DFT results

Ni5IrZn6 (Cmmm); r²SCAN; avg. Bader vol. (Ni): 12.0 Å³; avg. Bader vol. (Ir): 18.2 Å³; avg. Bader vol. (Zn): 10.9 Å³
Hf2NiSb (P21/m); r²SCAN; avg. Bader vol. (Hf): 15.5 Å³; avg. Bader vol. (Ni): 18.8 Å³; avg. Bader vol. (Sb): 27.1 Å³
CaAgIn3 (I4mm); r²SCAN; avg. Bader vol. (Ca): 16.4 Å³; avg. Bader vol. (Ag): 27.0 Å³; avg. Bader vol. (In): 27.9 Å³
Ti6Al2N (I4/mmm); r²SCAN; avg. Bader vol. (Ti): 13.1 Å³; avg. Bader vol. (Al): 22.8 Å³; avg. Bader vol. (N): 11.8 Å³
AuSb2O6 (P21/c); r²SCAN; avg. Bader vol. (Au): 16.8 Å³; avg. Bader vol. (Sb): 9.4 Å³; avg. Bader vol. (O): 12.6 Å³
La2YCu2Ga2 (R-3m); r²SCAN; avg. Bader vol. (La): 27.1 Å³; avg. Bader vol. (Y): 15.7 Å³; avg. Bader vol. (Cu): 19.3 Å³; avg. Bader vol. (Ga): 22.3 Å³
TlVO2F2 (P21/m); r²SCAN; avg. Bader vol. (Tl): 27.9 Å³; avg. Bader vol. (V): 6.5 Å³; avg. Bader vol. (O): 15.2 Å³; avg. Bader vol. (F): 14.1 Å³
LaScPd2Si2 (P-3m1); r²SCAN; avg. Bader vol. (La): 22.7 Å³; avg. Bader vol. (Sc): 10.2 Å³; avg. Bader vol. (Pd): 21.9 Å³; avg. Bader vol. (Si): 19.7 Å³
ZrIr2 (I41/amd); r²SCAN; avg. Bader vol. (Zr): 11.8 Å³; avg. Bader vol. (Ir): 18.4 Å³
Ca3Cu2V3O12 (I41/acd); r2SCAN+U; avg. Bader vol. (Ca): 11.5 Å³; avg. Bader vol. (Cu): 9.6 Å³; avg. Bader vol. (V): 7.4 Å³; avg. Bader vol. (O): 13.7 Å³
GaVSe3 (Pnma); r²SCAN; avg. Bader vol. (Ga): 14.3 Å³; avg. Bader vol. (V): 10.9 Å³; avg. Bader vol. (Se): 31.5 Å³
BaAg2Sn2 (I4/mmm); r²SCAN; avg. Bader vol. (Ba): 28.2 Å³; avg. Bader vol. (Ag): 24.2 Å³; avg. Bader vol. (Sn): 29.3 Å³
α-V5As3; r²SCAN; avg. Bader vol. (V): 10.9 Å³; avg. Bader vol. (As): 18.9 Å³
MnInBr2Cl (P21/m); r2SCAN+U+rVV10; avg. Bader vol. (Mn): 12.1 Å³; avg. Bader vol. (In): 31.0 Å³; avg. Bader vol. (Br): 34.1 Å³; avg. Bader vol. (Cl): 29.7 Å³
LaRh2GaSb (P4/nmm); r²SCAN; avg. Bader vol. (La): 21.7 Å³; avg. Bader vol. (Rh): 21.0 Å³; avg. Bader vol. (Ga): 15.4 Å³; avg. Bader vol. (Sb): 22.0 Å³
C16H22N2O4S (P1); r2SCAN+rVV10; avg. Bader vol. (C): 8.8 Å³; avg. Bader vol. (H): 6.4 Å³; avg. Bader vol. (O): 16.3 Å³; avg. Bader vol. (N): 14.9 Å³; avg. Bader vol. (S): 25.2 Å³
NiAu2Bi4 (R-3m); r2SCAN+rVV10; avg. Bader vol. (Ni): 13.9 Å³; avg. Bader vol. (Au): 24.4 Å³; avg. Bader vol. (Bi): 27.6 Å³
Ti3IrS6 (R-3); r²SCAN; avg. Bader vol. (Ti): 9.0 Å³; avg. Bader vol. (Ir): 15.6 Å³; avg. Bader vol. (S): 21.4 Å³
Ba2Mg3Zn (R-3m); r²SCAN; avg. Bader vol. (Ba): 32.6 Å³; avg. Bader vol. (Mg): 28.3 Å³; avg. Bader vol. (Zn): 39.9 Å³
DyAgSb2 (P4/nmm); r²SCAN; avg. Bader vol. (Dy): 17.9 Å³; avg. Bader vol. (Ag): 20.0 Å³; avg. Bader vol. (Sb): 29.8 Å³
Y2Ir5Ga4 (Fmmm); r²SCAN; avg. Bader vol. (Y): 15.7 Å³; avg. Bader vol. (Ir): 22.6 Å³; avg. Bader vol. (Ga): 13.4 Å³
rubidium tetraselenotungstate (Pnma); r2SCAN+rVV10; avg. Bader vol. (Rb): 28.4 Å³; avg. Bader vol. (W): 17.3 Å³; avg. Bader vol. (Se): 39.2 Å³
MnTh2Se5 (C2/c); r2SCAN+rVV10; avg. Bader vol. (Mn): 12.1 Å³; avg. Bader vol. (Th): 21.2 Å³; avg. Bader vol. (Se): 28.8 Å³
gadolinium zirconate pyrochlore; r²SCAN; avg. Bader vol. (Gd): 14.6 Å³; avg. Bader vol. (Zr): 10.0 Å³; avg. Bader vol. (O): 14.1 Å³